Calculated properties

Q: What does PBEsol+DMFT give for monoclinic V$_2$MnSn$_3$Si$_3$ [C2]?
A: The Sommerfeld constant is 41.229 mJ/(mol K²).